Simulation summary

- C15H13N3O2 (space group P-1): r2SCAN+rVV10 shifted to the HSE06 gap refractive index at 589 nm (at 5° from a) 1.62, refractive index at 589 nm (at 27° from c) 1.92, refractive index at 589 nm (at 12° from b) 2.00
- F-43m AlAs(110) on Fd-3m Lu2Ti2O7(110): r2SCAN+rVV10 with HSE06 band edges valence offset (film less substrate) 1.44 eV, conduction offset (film less substrate) -0.85 eV
- Nb4ZnSnC2 (space group P-6m2), 119Sn Mössbauer spectrum: r²SCAN isomer shift against CaSnO3 or SnO2 (Sn) 1.93 mm/s, quadrupole splitting (Sn) 2.14 mm/s, field gradient Vzz (Sn) -25.9 ×10²¹ V/m², field gradient's asymmetry (Sn) 0.00
- MnAg2AuS4 (space group I-42m), -0.5% isotropic strain within the (001) plane: MACE-MPA-0 (machine-learned potential) volume 22.2 Å³/atom
- Rb2YbP2O7 (space group C2/c): r²SCAN states at the Fermi level per eV per atom of its element (Yb 5d) 0.00, states at the Fermi level per eV per atom of its element (Yb 4f) 1.57, states at the Fermi level per eV per atom of its element (P 3p) 0.001, states at the Fermi level per eV per atom of its element (O 2p) 0.001
- La3Sc2Mg3 (space group Immm): r²SCAN calculated band gap 0.00 eV
- RhPt (space group C2/m): r²SCAN interband ε2 (0.5 eV) 198, interband ε2 (0.75 eV) 88, interband ε2 (1 eV) 60, interband ε2 (1.25 eV) 46, interband ε2 (1.5 eV) 37, interband ε2 (2 eV) 26
- Nb2NiAl3 (space group P6_3/mmc): r²SCAN volume 14.8 Å³/atom
- bismuth-II: r2SCAN+rVV10 bulk modulus 40 GPa; vs measured: Bi (I, R-3m): bulk modulus = 31.5 GPa
- ZnAlAsS (space group R3m), As 3d core level, reference: arsenic, in space group 166: r²SCAN binding energy from the valence band top 39.79 eV, binding energy shift -1.91 eV, initial state part of the shift -2.61 eV, screening part of the shift 0.70 eV
- ScMoC2 (space group P6_3/mmc): PBEsol density 6.32 g/cm³, energy above competing phases -8 meV/atom, states at Fermi level 0.67 per eV per atom
- Ag2HgGeTe3S (space group Cm), holes: HSE06 with spin–orbit coupling highest power factor over relaxation time (with a coefficient of at least 100 microvolt per K, 300 K) 4.0 ×10¹⁰ W/(m K² s), highest power factor over relaxation time (with a coefficient of at least 100 microvolt per K, 600 K) 25 ×10¹⁰ W/(m K² s)